{"formula": "rhombohedral BaCa2MoO6", "sg": "No. 148", "xc": "r2SCAN meta-GGA", "conventional cell volume (hexagonal axes, Z = 3) [Å³]": 497.1}
{"formula": "TaNbRh2", "sg": "P4/mmm", "xc": "r2SCAN meta-GGA", "conventional cell volume (4 atoms) [Å³]": 62.52}
{"formula": "orthorhombic Rb2MgPo2", "sg": "No. 72", "xc": "PET-MAD-S 1.6 (machine-learned potential)", "unit cell volume [Å³]": 866.5, "number of atoms in the cell": 20, "volume per atom [Å³]": 43.33}
{"formula": "hexagonal GeO2", "xc": "DFT (PBEsol)", "unit cell volume (Z = 3) [Å³]": 121.9, "volume per atom [Å³]": 13.55}